CdHg₃Te₄ in Cm, No. 8 by GGA-PBEsol → conventional cell volume 554.9 Å³, number of formula units Z 2